Computed values

We ran r²SCAN on PaO2Cl (P21/c, monoclinic) and found that its total spin moment is 0.00 μB/formula unit.